{"compound": "Ti₂VCN₂", "space_group": "No. 156", "method": "GGA-PBEsol", "ρλ figure of merit for basal-plane transport [10⁻¹⁶ Ω m²]": 8.812, "product of resistivity and electron mean free path along the c direction [10⁻¹⁶ Ω m²]": 9.713, "Hill-averaged Poisson ratio": 0.221, "polycrystalline longitudinal sound velocity [km s⁻¹]": 10.14, "transverse wave speed cT in a polycrystalline solid [km s⁻¹]": 6.070, "Debye characteristic temperature from elastic data [K]": 956.1}
{"compound": "L11 PtCu", "space_group": "R-3m", "method": "GGA-PBE", "ρλ figure of merit for basal-plane transport [10⁻¹⁶ Ω m²]": 6.535, "product of resistivity and electron mean free path along the c direction [10⁻¹⁶ Ω m²]": 14.46}
{"compound": "WMoN", "space_group": "R3m", "method": "r²SCAN", "ρλ figure of merit for basal-plane transport [10⁻¹⁶ Ω m²]": 9.994, "product of resistivity and electron mean free path along the c direction [10⁻¹⁶ Ω m²]": 14.31}
{"compound": "HfTi₂N₃", "space_group": "No. 139", "method": "GGA-PBEsol", "ρλ figure of merit for basal-plane transport [10⁻¹⁶ Ω m²]": 5.954, "Hill-averaged Poisson ratio": 0.234, "polycrystalline longitudinal sound velocity [km s⁻¹]": 7.793, "transverse wave speed cT in a polycrystalline solid [km s⁻¹]": 4.590, "Debye characteristic temperature from elastic data [K]": 699.7}
{"compound": "NiCoSi₂", "space_group": "No. 123", "system": "constrained to the RuCoSi₂ lattice", "method": "r²SCAN", "ρλ figure of merit for basal-plane transport [10⁻¹⁶ Ω m²]": 8.166, "product of resistivity and electron mean free path along the c direction [10⁻¹⁶ Ω m²]": 10.74}
{"compound": "WMo₂", "space_group": "No. 139", "system": "constrained to the TiMo₂ lattice", "method": "GGA-PBEsol", "ρλ figure of merit for basal-plane transport [10⁻¹⁶ Ω m²]": 6.581, "product of resistivity and electron mean free path along the c direction [10⁻¹⁶ Ω m²]": 6.375}
{"compound": "B2 RuAl", "system": "(111) biaxial strain, ε = -0.75%", "method": "GGA-PBEsol", "ρλ figure of merit for basal-plane transport [10⁻¹⁶ Ω m²]": 5.413, "product of resistivity and electron mean free path along the c direction [10⁻¹⁶ Ω m²]": 5.572, "E(ε) − E(0) [meV/atom]": 2.068, "average of the two in-plane principal stresses (tension taken as positive) [GPa]": -3.440}
{"compound": "TaVC₂", "space_group": "No. 160", "system": "constrained to the TaSiC₂ lattice", "method": "GGA-PBEsol", "ρλ figure of merit for basal-plane transport [10⁻¹⁶ Ω m²]": 11.55, "product of resistivity and electron mean free path along the c direction [10⁻¹⁶ Ω m²]": 12.45}
{"compound": "HfTaCN", "space_group": "No. 156", "method": "r²SCAN", "ρλ figure of merit for basal-plane transport [10⁻¹⁶ Ω m²]": 33.12, "product of resistivity and electron mean free path along the c direction [10⁻¹⁶ Ω m²]": 14.28}
{"compound": "Li", "space_group": "No. 229", "system": "(001) biaxial strain, ε = +1.6%", "method": "DFT-LDA", "ρλ figure of merit for basal-plane transport [10⁻¹⁶ Ω m²]": 8.979, "product of resistivity and electron mean free path along the c direction [10⁻¹⁶ Ω m²]": 8.873, "E(ε) − E(0) [meV/atom]": -0.192, "average of the two in-plane principal stresses (tension taken as positive) [GPa]": 0.036}
{"compound": "TiMoC", "space_group": "I41md", "method": "r²SCAN", "ρλ figure of merit for basal-plane transport [10⁻¹⁶ Ω m²]": 13.26, "product of resistivity and electron mean free path along the c direction [10⁻¹⁶ Ω m²]": 17.98, "Hill-averaged Poisson ratio": 0.340, "polycrystalline longitudinal sound velocity [km s⁻¹]": 6.702, "transverse wave speed cT in a polycrystalline solid [km s⁻¹]": 3.303, "Debye characteristic temperature from elastic data [K]": 470.8}
{"compound": "MoGeC2", "space_group": "R3m", "system": "on the lattice of MoSiC2", "method": "GGA-PBEsol", "ρλ figure of merit for basal-plane transport [10⁻¹⁶ Ω m²]": 14.58, "product of resistivity and electron mean free path along the c direction [10⁻¹⁶ Ω m²]": 42.58}
{"compound": "NbCu", "space_group": "No. 141", "method": "r²SCAN", "ρλ figure of merit for basal-plane transport [10⁻¹⁶ Ω m²]": 11.90, "product of resistivity and electron mean free path along the c direction [10⁻¹⁶ Ω m²]": 5.132}
{"compound": "LaGa₂", "space_group": "No. 191", "system": "constrained to the YGa₂ lattice", "method": "GGA-PBEsol", "ρλ figure of merit for basal-plane transport [10⁻¹⁶ Ω m²]": 12.19, "product of resistivity and electron mean free path along the c direction [10⁻¹⁶ Ω m²]": 20.81}
{"compound": "Pt2Si", "space_group": "I4/mmm", "system": "+1% biaxial strain in the (001) plane", "method": "r²SCAN", "ρλ figure of merit for basal-plane transport [10⁻¹⁶ Ω m²]": 16.89, "product of resistivity and electron mean free path along the c direction [10⁻¹⁶ Ω m²]": 6.314, "E(ε) − E(0) [meV/atom]": 3.467, "average of the two in-plane principal stresses (tension taken as positive) [GPa]": 3.363}
{"compound": "RuCu", "space_group": "No. 187", "method": "WC", "ρλ figure of merit for basal-plane transport [10⁻¹⁶ Ω m²]": 4.151, "product of resistivity and electron mean free path along the c direction [10⁻¹⁶ Ω m²]": 5.869}
{"compound": "LaCu₂", "space_group": "No. 191", "system": "at p = 5 GPa", "method": "r²SCAN", "ρλ figure of merit for basal-plane transport [10⁻¹⁶ Ω m²]": 9.475, "product of resistivity and electron mean free path along the c direction [10⁻¹⁶ Ω m²]": 15.00}
{"compound": "fcc Al", "system": "uniaxial strain ε = +2% along [001]", "method": "GGA-PBEsol", "ρλ figure of merit for basal-plane transport [10⁻¹⁶ Ω m²]": 5.134, "product of resistivity and electron mean free path along the c direction [10⁻¹⁶ Ω m²]": 4.906, "E(ε) − E(0) [meV/atom]": 1.640, "uniaxial tensile stress (negative in compression) [GPa]": 1.777}
{"compound": "SrGa₂", "space_group": "No. 191", "method": "r²SCAN", "ρλ figure of merit for basal-plane transport [10⁻¹⁶ Ω m²]": 17.25, "product of resistivity and electron mean free path along the c direction [10⁻¹⁶ Ω m²]": 38.91}
{"compound": "hexagonal close-packed Y", "method": "PBE+rVV10L", "ρλ figure of merit for basal-plane transport [10⁻¹⁶ Ω m²]": 14.91, "product of resistivity and electron mean free path along the c direction [10⁻¹⁶ Ω m²]": 6.377}
{"compound": "Y₂C", "space_group": "No. 166", "system": "uniaxial strain ε = -1.5% along [0001]", "method": "GGA-PBEsol", "ρλ figure of merit for basal-plane transport [10⁻¹⁶ Ω m²]": 14.25, "product of resistivity and electron mean free path along the c direction [10⁻¹⁶ Ω m²]": 31.01, "E(ε) − E(0) [meV/atom]": 1.599, "uniaxial tensile stress (negative in compression) [GPa]": -1.529}
{"compound": "fluorite-type CoSi₂", "space_group": "No. 225", "system": "uniaxial strain ε = -2% along [001]", "method": "GGA-PBEsol", "ρλ figure of merit for basal-plane transport [10⁻¹⁶ Ω m²]": 8.987, "product of resistivity and electron mean free path along the c direction [10⁻¹⁶ Ω m²]": 9.535, "E(ε) − E(0) [meV/atom]": 2.454, "uniaxial tensile stress (negative in compression) [GPa]": -3.168}
{"compound": "fcc Ir", "space_group": "No. 225", "system": "(001) biaxial strain, ε = -3%", "method": "GGA-PBE", "ρλ figure of merit for basal-plane transport [10⁻¹⁶ Ω m²]": 3.740, "product of resistivity and electron mean free path along the c direction [10⁻¹⁶ Ω m²]": 3.236}
{"compound": "Ti", "space_group": "No. 191", "method": "GGA-PBEsol", "ρλ figure of merit for basal-plane transport [10⁻¹⁶ Ω m²]": 13.40, "product of resistivity and electron mean free path along the c direction [10⁻¹⁶ Ω m²]": 15.12}
{"compound": "Ta", "space_group": "Im-3m", "system": "-0.75% biaxial strain in the (001) plane", "method": "GGA-PBEsol", "ρλ figure of merit for basal-plane transport [10⁻¹⁶ Ω m²]": 4.056, "product of resistivity and electron mean free path along the c direction [10⁻¹⁶ Ω m²]": 4.227, "E(ε) − E(0) [meV/atom]": 1.616, "average of the two in-plane principal stresses (tension taken as positive) [GPa]": -1.916}
{"compound": "Cu", "space_group": "Fm-3m", "system": "+1.5% biaxial strain in the (001) plane", "method": "r²SCAN", "ρλ figure of merit for basal-plane transport [10⁻¹⁶ Ω m²]": 6.593, "product of resistivity and electron mean free path along the c direction [10⁻¹⁶ Ω m²]": 6.682, "E(ε) − E(0) [meV/atom]": 1.512, "average of the two in-plane principal stresses (tension taken as positive) [GPa]": 1.573}
{"compound": "ordered AlSb₀.₅P₀.₅", "space_group": "No. 166", "method": "GGA-PBEsol", "ρλ figure of merit for basal-plane transport [10⁻¹⁶ Ω m²]": 9.934, "product of resistivity and electron mean free path along the c direction [10⁻¹⁶ Ω m²]": 13.88}
{"compound": "HfRuPdSi₂", "space_group": "No. 119", "method": "GGA-PBEsol", "ρλ figure of merit for basal-plane transport [10⁻¹⁶ Ω m²]": 16.22, "product of resistivity and electron mean free path along the c direction [10⁻¹⁶ Ω m²]": 8.826, "Hill-averaged Poisson ratio": 0.308, "polycrystalline longitudinal sound velocity [km s⁻¹]": 5.731, "transverse wave speed cT in a polycrystalline solid [km s⁻¹]": 3.021, "Debye characteristic temperature from elastic data [K]": 406.7}
{"compound": "NiAs-type PdSb", "system": "+3% biaxial strain parallel to (0001), zero out-of-plane strain", "method": "GGA-PBEsol", "ρλ figure of merit for basal-plane transport [10⁻¹⁶ Ω m²]": 9.754, "product of resistivity and electron mean free path along the c direction [10⁻¹⁶ Ω m²]": 10.80, "E(ε) − E(0) [meV/atom]": 28.44, "average of the two in-plane principal stresses (tension taken as positive) [GPa]": 6.889}
{"compound": "body-centered tetragonal In", "system": "(001) biaxial strain, ε = +1%", "method": "AM05", "ρλ figure of merit for basal-plane transport [10⁻¹⁶ Ω m²]": 7.016, "product of resistivity and electron mean free path along the c direction [10⁻¹⁶ Ω m²]": 7.505, "E(ε) − E(0) [meV/atom]": 0.687, "average of the two in-plane principal stresses (tension taken as positive) [GPa]": 0.434}
{"compound": "fluorite-type NbH₂", "system": "uniaxial strain ε = -1.2% along [001]", "method": "GGA-PBEsol", "ρλ figure of merit for basal-plane transport [10⁻¹⁶ Ω m²]": 7.810, "product of resistivity and electron mean free path along the c direction [10⁻¹⁶ Ω m²]": 8.399, "E(ε) − E(0) [meV/atom]": 0.666, "uniaxial tensile stress (negative in compression) [GPa]": -2.322}
{"compound": "fluorite-type AuGa₂", "system": "uniaxial strain ε = +1.5% along [001]", "method": "GGA-PBEsol", "ρλ figure of merit for basal-plane transport [10⁻¹⁶ Ω m²]": 10.50, "product of resistivity and electron mean free path along the c direction [10⁻¹⁶ Ω m²]": 9.651, "E(ε) − E(0) [meV/atom]": 0.586, "uniaxial tensile stress (negative in compression) [GPa]": 0.732}